Formula & Space group & Case & Theory & Result \\
\hline
rhombohedral Al4C3 & R-3m & - & DFT-LDA & lowest optical phonon at the zone centre (negative if imaginary) 173.6 cm⁻¹ \\
orthorhombic AlS$_{5}$Sr$_{2}$Y & Cmc2$_{1}$ & - & r²SCAN & bulk modulus 49 GPa \\
monoclinic AuCa$_{6}$In$_{3}$ & P2$_{1}$/m & - & r²SCAN & resistivity times mean free path along worst axis 107 ×10⁻¹⁶ Ω m² \\
monoclinic BrCl$_{5}$Fe & C2 & - & HSE & calculated band gap 0.50 eV \\
CaFe2O4-type BaHo$_{2}$O$_{4}$ & - & at 300 kelvin & r²SCAN & cubic forces at classical thermal displacements percent of harmonic 15; four phonon percent of heat carrying phonons scattering 5; tunnelling percent of conductivity 6 \\
Sr4Ta2O9 & P-3c1 & - & r²SCAN & shear modulus 42.2 GPa; Young's modulus 112 GPa; Poisson ratio 0.33; density 6.21 g/cm³; hydrostatic bulk modulus 103 GPa; universal anisotropy index 0.69 \\
triclinic Ca(H$_{2}$PO$_{4}$)$_{2}$·H$_{2}$O & P$\bar{1}$ & - & r²SCAN+rVV10 and r²SCAN & strongest infrared line 2811 cm-1; strongest infrared line's intensity 3855 km/mol; total infrared intensity 21478 km/mol; highest polar longitudinal frequency 3583 cm-1 \\
NiGa2Se4 & P-3m1 & - & r²SCAN & mean spins with what they induce (Ni) 1.81 μB \\